r²SCAN run on Co2RhS4 in Imma, orthorhombic finished: spacing between the uppermost valence band and the next one of like spin = 0.01 eV
r2SCAN+U+rVV10 run on Br8CrIn3Tl3 in C2/m, monoclinic finished: spacing between the uppermost valence band and the next one of like spin = 0.01 eV